Simulation summary

Formula	Method	Remark	Result
amorphous Ni₅₂B₄₀P₈	r2SCAN	a learned potential made the glass	constant-volume specific heat (harmonic approximation, 100 K) 0.230 J g⁻¹ K⁻¹; constant-volume specific heat (harmonic approximation, 150 K) 0.345 J g⁻¹ K⁻¹; constant-volume specific heat (harmonic approximation, 200 K) 0.426 J g⁻¹ K⁻¹; constant-volume specific heat (harmonic approximation, 250 K) 0.483 J g⁻¹ K⁻¹; constant-volume specific heat (harmonic approximation, 300 K) 0.524 J g⁻¹ K⁻¹; constant-volume specific heat (harmonic approximation, 400 K) 0.576 J g⁻¹ K⁻¹
amorphous Mo₃₇W₁₃B₄₀N₁₀	r2SCAN	a learned potential made the glass	constant-volume specific heat (harmonic approximation, 500 K) 0.340 J g⁻¹ K⁻¹; constant-volume specific heat (harmonic approximation, 600 K) 0.352 J g⁻¹ K⁻¹
amorphous B45Zn22Al17Ca16 oxide	r²SCAN+rVV10	a learned potential made the glass	constant-volume specific heat (harmonic approximation, 500 K) 0.894 J g⁻¹ K⁻¹; constant-volume specific heat (harmonic approximation, 600 K) 0.948 J g⁻¹ K⁻¹
amorphous Ge₂₃Te₃₈Se₃₉	r²SCAN+rVV10	a learned potential made the glass	constant-volume specific heat (harmonic approximation, 500 K) 0.256 J g⁻¹ K⁻¹; constant-volume specific heat (harmonic approximation, 600 K) 0.257 J g⁻¹ K⁻¹
amorphous Fe₆₇Si₉B₂₄	r2SCAN	a learned potential made the glass	constant-volume specific heat (harmonic approximation, 100 K) 0.230 J g⁻¹ K⁻¹; constant-volume specific heat (harmonic approximation, 150 K) 0.341 J g⁻¹ K⁻¹; constant-volume specific heat (harmonic approximation, 200 K) 0.412 J g⁻¹ K⁻¹; constant-volume specific heat (harmonic approximation, 250 K) 0.458 J g⁻¹ K⁻¹; constant-volume specific heat (harmonic approximation, 300 K) 0.489 J g⁻¹ K⁻¹; constant-volume specific heat (harmonic approximation, 400 K) 0.526 J g⁻¹ K⁻¹
amorphous Al67Hf17La16 oxynitride with 42% N	r²SCAN+rVV10	a learned potential made the glass	constant-volume specific heat (harmonic approximation, 500 K) 0.546 J g⁻¹ K⁻¹; constant-volume specific heat (harmonic approximation, 600 K) 0.570 J g⁻¹ K⁻¹
amorphous C₇₄H₂₆ (ρ = 2.023 g/cm³)	r²SCAN+rVV10	a learned potential made the glass	constant-volume specific heat (harmonic approximation, 100 K) 0.181 J g⁻¹ K⁻¹; constant-volume specific heat (harmonic approximation, 150 K) 0.344 J g⁻¹ K⁻¹; constant-volume specific heat (harmonic approximation, 200 K) 0.521 J g⁻¹ K⁻¹; constant-volume specific heat (harmonic approximation, 250 K) 0.703 J g⁻¹ K⁻¹; constant-volume specific heat (harmonic approximation, 300 K) 0.881 J g⁻¹ K⁻¹; constant-volume specific heat (harmonic approximation, 400 K) 1.21 J g⁻¹ K⁻¹
amorphous Si₅C₈₄H₁₁ (ρ = 2.723 g/cm³)	r²SCAN+rVV10	a learned potential made the glass	constant-volume specific heat (harmonic approximation, 100 K) 0.104 J g⁻¹ K⁻¹; constant-volume specific heat (harmonic approximation, 150 K) 0.242 J g⁻¹ K⁻¹; constant-volume specific heat (harmonic approximation, 200 K) 0.405 J g⁻¹ K⁻¹; constant-volume specific heat (harmonic approximation, 250 K) 0.575 J g⁻¹ K⁻¹; constant-volume specific heat (harmonic approximation, 300 K) 0.741 J g⁻¹ K⁻¹; constant-volume specific heat (harmonic approximation, 400 K) 1.03 J g⁻¹ K⁻¹
amorphous 70.9Al₂O₃·10.9La₂O₃·18.2SrO	r²SCAN+rVV10	a learned potential made the glass	constant-volume specific heat (harmonic approximation, 500 K) 0.744 J g⁻¹ K⁻¹; constant-volume specific heat (harmonic approximation, 600 K) 0.779 J g⁻¹ K⁻¹
amorphous C52H37Si11 at 1.723 g/cm³	r²SCAN+rVV10	a learned potential made the glass	constant-volume specific heat (harmonic approximation, 100 K) 0.283 J g⁻¹ K⁻¹; constant-volume specific heat (harmonic approximation, 150 K) 0.465 J g⁻¹ K⁻¹; constant-volume specific heat (harmonic approximation, 200 K) 0.640 J g⁻¹ K⁻¹; constant-volume specific heat (harmonic approximation, 250 K) 0.808 J g⁻¹ K⁻¹; constant-volume specific heat (harmonic approximation, 300 K) 0.966 J g⁻¹ K⁻¹; constant-volume specific heat (harmonic approximation, 400 K) 1.25 J g⁻¹ K⁻¹
amorphous Sb40As26Se34	r²SCAN+rVV10	a learned potential made the glass	constant-volume specific heat (harmonic approximation, 100 K) 0.199 J g⁻¹ K⁻¹; constant-volume specific heat (harmonic approximation, 150 K) 0.229 J g⁻¹ K⁻¹; constant-volume specific heat (harmonic approximation, 200 K) 0.243 J g⁻¹ K⁻¹; constant-volume specific heat (harmonic approximation, 250 K) 0.249 J g⁻¹ K⁻¹; constant-volume specific heat (harmonic approximation, 300 K) 0.253 J g⁻¹ K⁻¹; constant-volume specific heat (harmonic approximation, 400 K) 0.257 J g⁻¹ K⁻¹
amorphous C58H23Si13N6 at 2.253 g/cm³	r²SCAN+rVV10	a learned potential made the glass	constant-volume specific heat (harmonic approximation, 500 K) 1.29 J g⁻¹ K⁻¹; constant-volume specific heat (harmonic approximation, 600 K) 1.44 J g⁻¹ K⁻¹
amorphous Ge₃₄Te₁₅Se₅₁	r²SCAN+rVV10	a learned potential made the glass	constant-volume specific heat (harmonic approximation, 500 K) 0.291 J g⁻¹ K⁻¹; constant-volume specific heat (harmonic approximation, 600 K) 0.293 J g⁻¹ K⁻¹
amorphous In62Hf30Sn8 oxide	r²SCAN+rVV10	a learned potential made the glass	constant-volume specific heat (harmonic approximation, 500 K) 0.377 J g⁻¹ K⁻¹; constant-volume specific heat (harmonic approximation, 600 K) 0.388 J g⁻¹ K⁻¹
amorphous Zr60Sr40 oxide	r²SCAN+rVV10	a learned potential made the glass	constant-volume specific heat (harmonic approximation, 500 K) 0.513 J g⁻¹ K⁻¹; constant-volume specific heat (harmonic approximation, 600 K) 0.527 J g⁻¹ K⁻¹
amorphous Si₁₁Te₅₇S₃₂	r²SCAN+rVV10	a learned potential made the glass; the alloy has partly unmixed	constant-volume specific heat (harmonic approximation, 500 K) 0.280 J g⁻¹ K⁻¹; constant-volume specific heat (harmonic approximation, 600 K) 0.283 J g⁻¹ K⁻¹
amorphous Co₃₅Fe₂₇Si₁₄B₂₄	r2SCAN	a learned potential made the glass	constant-volume specific heat (harmonic approximation, 500 K) 0.550 J g⁻¹ K⁻¹; constant-volume specific heat (harmonic approximation, 600 K) 0.562 J g⁻¹ K⁻¹
amorphous 77Ta₂O₅·23ZrO₂	r²SCAN+rVV10	a learned potential made the glass	constant-volume specific heat (harmonic approximation, 100 K) 0.132 J g⁻¹ K⁻¹; constant-volume specific heat (harmonic approximation, 150 K) 0.194 J g⁻¹ K⁻¹; constant-volume specific heat (harmonic approximation, 200 K) 0.241 J g⁻¹ K⁻¹; constant-volume specific heat (harmonic approximation, 250 K) 0.277 J g⁻¹ K⁻¹; constant-volume specific heat (harmonic approximation, 300 K) 0.304 J g⁻¹ K⁻¹; constant-volume specific heat (harmonic approximation, 400 K) 0.340 J g⁻¹ K⁻¹
amorphous Ge₂₀Sb₁₄Se₆₆	r²SCAN+rVV10	a learned potential made the glass	constant-volume specific heat (harmonic approximation, 500 K) 0.292 J g⁻¹ K⁻¹; constant-volume specific heat (harmonic approximation, 600 K) 0.294 J g⁻¹ K⁻¹
amorphous 88.9TiO₂·11.1Bi₂O₃	r²SCAN+rVV10	a learned potential made the glass	constant-volume specific heat (harmonic approximation, 100 K) 0.193 J g⁻¹ K⁻¹; constant-volume specific heat (harmonic approximation, 150 K) 0.299 J g⁻¹ K⁻¹; constant-volume specific heat (harmonic approximation, 200 K) 0.382 J g⁻¹ K⁻¹; constant-volume specific heat (harmonic approximation, 250 K) 0.444 J g⁻¹ K⁻¹; constant-volume specific heat (harmonic approximation, 300 K) 0.489 J g⁻¹ K⁻¹; constant-volume specific heat (harmonic approximation, 400 K) 0.547 J g⁻¹ K⁻¹
amorphous 66.7ZrO₂·18.7Ta₂O₅·14.7Nb₂O₅	r²SCAN+rVV10	a learned potential made the glass	constant-volume specific heat (harmonic approximation, 100 K) 0.160 J g⁻¹ K⁻¹; constant-volume specific heat (harmonic approximation, 150 K) 0.245 J g⁻¹ K⁻¹; constant-volume specific heat (harmonic approximation, 200 K) 0.310 J g⁻¹ K⁻¹; constant-volume specific heat (harmonic approximation, 250 K) 0.359 J g⁻¹ K⁻¹; constant-volume specific heat (harmonic approximation, 300 K) 0.395 J g⁻¹ K⁻¹; constant-volume specific heat (harmonic approximation, 400 K) 0.442 J g⁻¹ K⁻¹
amorphous Hf₀.₅La₀.₃₄Al₀.₁₆O₁.₂₅₁N₀.₃₃₃	r²SCAN+rVV10	a learned potential made the glass	constant-volume specific heat (harmonic approximation, 500 K) 0.350 J g⁻¹ K⁻¹; constant-volume specific heat (harmonic approximation, 600 K) 0.361 J g⁻¹ K⁻¹
amorphous Co59B26Y15	r2SCAN	a learned potential made the glass	constant-volume specific heat (harmonic approximation, 500 K) 0.458 J g⁻¹ K⁻¹; constant-volume specific heat (harmonic approximation, 600 K) 0.467 J g⁻¹ K⁻¹
amorphous Fe₆₉Ni₂₁Zr₁₀	r2SCAN	a learned potential made the glass	constant-volume specific heat (harmonic approximation, 100 K) 0.238 J g⁻¹ K⁻¹; constant-volume specific heat (harmonic approximation, 150 K) 0.315 J g⁻¹ K⁻¹; constant-volume specific heat (harmonic approximation, 200 K) 0.353 J g⁻¹ K⁻¹; constant-volume specific heat (harmonic approximation, 250 K) 0.374 J g⁻¹ K⁻¹; constant-volume specific heat (harmonic approximation, 300 K) 0.386 J g⁻¹ K⁻¹; constant-volume specific heat (harmonic approximation, 400 K) 0.398 J g⁻¹ K⁻¹